Calculated properties

Formula & Symmetry & Case & Method & Remark & Result \\
\hline
Ir₂Cu & #10 & - & MACE-MPA-0 (machine-learned potential) & without LO-TO splitting & highest optical phonon frequency at Γ 200 1/cm \\
Ni₂Si (001) [Pnma]/FeSi (110) [P2₁3] interface & - & - & r²SCAN+rVV10 & - & d_min (film–substrate) 2.18 angstrom; interfacial dipole -0.76 eV \\
YPO & Pnma & - & r2SCAN & metallic, and in good metals electrons carry most of the heat & Pugh's ratio B/G 1.31; longitudinal sound velocity 7.20 km s⁻¹; transverse acoustic velocity 4.43 km s⁻¹; vm 4.89 km s⁻¹; ΘD 596 K; glass limit of κ_lat 1.5 W m⁻¹ K⁻¹ \\
C10H10CaO8S2 & P-1 & - & r²SCAN+rVV10 & - & E_hull 166 meV atom⁻¹; atomisation energy per atom 5.00 eV atom⁻¹; ρ_calc 1.80 g/cm^3 \\
kotoite-type Mg₃(BO₃)₂ & - & self-localized electron & r2SCAN & the carrier may be free & EST 1.39 eV; level depth from the CBM (E_CBM − E) 4.31 eV; energy cost of the lattice distortion 2.92 eV \\
NbRh & Pmma & - & r2SCAN & - & density of states at the Fermi energy 0.83 per eV per atom \\
(NO₂)₂Zr₄(NO₃)(PO₄)₂F₁₁ & #1 & - & r2SCAN & - & net magnetization 0.00 μ_B/atom \\
Y₃AlTiS₇ & #173 & - & r2SCAN & - & linear pressure coefficient of Eg -10.1 meV/GPa; calculated bandgap volume deformation potential αV 0.65 eV; calculated logarithmic volume derivative of the minimum direct bandgap 0.61 eV; normalized volume derivative of the magnetic moment, (V/M)(dM/dV) 0.06; hydrostatic bulk modulus 64.9 GPa \\
CdSbAsO₅ & #2 & - & PBEsol & - & hole effective mass (harmonic mean over directions) 1.735 m_e; median of the energy distribution of optical transitions 6.775 eV \\
Y₃ZrP₄ & #65 & - & r2SCAN & metallic, and in good metals electrons carry most of the heat & Pugh's ratio B/G 1.42; longitudinal sound velocity 6.55 km s⁻¹; transverse acoustic velocity 3.95 km s⁻¹; vm 4.37 km s⁻¹; ΘD 467 K; glass limit of κ_lat 1.0 W m⁻¹ K⁻¹ \\
CsHO & #62 & (010) face, 8.6 Å film & HISS & doubtful: it includes the strain energy of another functional's geometry & surface energy σ 0.25 J/m² \\
Ti₄AuAg & #123 & - & EAM (force field) & doubtful: it relaxed to a cell whose proportions differ from the given one's by over 8% & lowest zone-center optical phonon frequency (negative if imaginary) 52.30 1/cm \\
Hf₄ON & #14 & - & r2SCAN & - & oxygen electric field gradient (Vzz) 0.92 ×10²¹ V/m²; EFG asymmetry parameter η at the O site 0.83; O NQCC (absolute value) 0.572 MHz; highest-frequency O NQR line 0.156 MHz; nitrogen electric field gradient (Vzz) -0.53 ×10²¹ V/m²; EFG asymmetry parameter η at the N site 0.72 \\
Ra(OH)₂·H₂O & #26 & - & r²SCAN+rVV10 & - & valence band DOS mass 1.9 m_e; effective DOS Nv (T = 300 K) 6.8e+19 cm⁻³; splitting of the top two valence bands 0.24 eV \\
Rb₃(B₁₂H₁₂)Br & #166 & electron transport & r²SCAN + SOC & - & 600 K Seebeck coefficient when doped to 1e+18 carriers per cubic centimeter -475 μV/K; 600 K Seebeck coefficient when doped to 1e+19 carriers per cubic centimeter -280 μV/K; 600 K Seebeck coefficient when doped to 1e+20 carriers per cubic centimeter -111 μV/K \\
Ba₂LuScAu₂Te₆ & #12 & - & PBEsol & - & formation enthalpy -1.16 eV atom⁻¹ \\
PbZrO₃ & #38 & electron transport & HSE06 + SOC & - & highest power factor normalised by the relaxation time at 300 K 5.3 ×10¹⁰ W/(m K² s); highest power factor normalised by the relaxation time at 600 K 14 ×10¹⁰ W/(m K² s); highest power factor normalised by the relaxation time at 900 K 25 ×10¹⁰ W/(m K² s) \\
LuMn2Ge2 & I4/mmm & - & r2SCAN & - & plasma energy 2.47 eV; rms electron group velocity at EF 2.49 ×10⁵ m/s; figure of merit ρ0λ 22.6 ×10⁻¹⁶ Ω m²; smallest principal plasma frequency 2.24 eV; maximum plasma frequency 2.58 eV; figure of merit ρλ along the optimal transport axis 21.1 ×10⁻¹⁶ Ω m² \\
MgCdZnS3 & Imm2 & - & PET-MAD-S 1.6 (machine-learned potential) & - & lowest zone-center optical phonon frequency (negative if imaginary) 59.90 1/cm; mean κ_lat (T = 300 K) 10.33 W m⁻¹ K⁻¹; orientation-averaged phonon thermal conductivity at 300 K for isotopically pure material 10.72 W m⁻¹ K⁻¹ \\
Mn₃Rh & #139 & - & r2SCAN & - & 3d orbital population per Mn atom (occupied states) 5.5; occupied Mn 3d band centre relative to EF -3.39 eV; 4d orbital population per Rh atom (occupied states) 8.5; occupied Rh 4d band centre relative to EF -2.86 eV \\
W₄Mo₅Cr & #123 & - & r2SCAN & - & average W Bader charge -0.08 e; average Mo Bader charge 0.02 e; average Cr Bader charge 0.23 e \\
MgPd₂Sb & #123 & - & r2SCAN & - & plasma energy 6.98 eV; rms electron group velocity at EF 9.82 ×10⁵ m/s; figure of merit ρ0λ 10.3 ×10⁻¹⁶ Ω m²; smallest principal plasma frequency 6.28 eV; maximum plasma frequency 8.19 eV; figure of merit ρλ along the optimal transport axis 7.92 ×10⁻¹⁶ Ω m² \\
Ba₈Bi₄OF₂ & #139 & - & r²SCAN+rVV10 & - & average atomic basin volume of barium from Bader analysis 29.4 Å3; average atomic basin volume of bismuth from Bader analysis 60.8 Å3; average atomic basin volume of oxygen from Bader analysis 17.4 Å3; average atomic basin volume of fluorine from Bader analysis 14.0 Å3 \\
Co2Ni2GaSb & P-6m2 & - & MACE-MPA-0 (machine-learned potential) & - & K0 173 GPa \\